La₂C₂SO in Cm; GGA-PBEsol; unit cell volume (Z = 2): 244.0 Å³
HgTe in F4̄3m; Stillinger-Weber (force field); unit cell volume: 269.6 Å³; number of formula units Z: 4